Simulation summary

r²SCAN predicts that Sc2Hf3TiN6 [C2/m] has an energy above hull of 21 meV/atom, a cohesive energy of 7.08 eV/atom, a states at Fermi level of 0.27 per eV per atom, an unenhanced Sommerfeld coefficient of 7.6 mJ/(mol K²), a density of 9.36 g/cm³ and a formation energy with spin-orbit coupling of -2.027 eV/atom.

r²SCAN gives orthorhombic In8Ni7Pr4 [No. 65] an energy above hull of 2 meV/atom, a states at Fermi level of 0.51 per eV per atom, an unenhanced Sommerfeld coefficient of 22.6 mJ/(mol K²) and a density of 8.20 g/cm³.

r²SCAN predicts that monoclinic Ca8Cr3N8 [No. 12] has an energy above hull of 57 meV/atom, a cohesive energy of 4.46 eV/atom, a states at Fermi level of 0.28 per eV per atom, an unenhanced Sommerfeld coefficient of 12.3 mJ/(mol K²) and a density of 3.19 g/cm³.

r²SCAN predicts that BaRh2Zn2 [Fddd] has an energy above hull of 72 meV/atom, a cohesive energy of 3.52 eV/atom, a states at Fermi level of 0.36 per eV per atom, an unenhanced Sommerfeld coefficient of 4.20 mJ/(mol K²) and a density of 7.58 g/cm³.